formula	symmetry	method	bulk modulus B [GPa]
InGaRhS4	Imma	r²SCAN	79
FeNi3P2	Ibam, #72	r²SCAN	204
Hf2TaW6	C2/m	PET-OMat-S (machine-learned potential)	219
CaRh4As3	P4/mmm, #123	r²SCAN	133
YSc3Ni2	Pmc2_1, #26	r²SCAN	74
Sc3AlSe4Te2	C2, #5	r²SCAN	48
FeCo5Ge3	P6_3/mcm, #193	r²SCAN	189
cobalt distannide	I4/mcm, #140	r²SCAN	105
ordered Na0.75Li0.25CO2	P1, #1	r²SCAN	35
Pt5Zn4Ga	P4/mmm	r²SCAN	197
ordered GaAs0.75P0.25	P-43m, #215	r²SCAN	76
Th2OsSb	P2_1/m, #11	r2SCAN+rVV10	96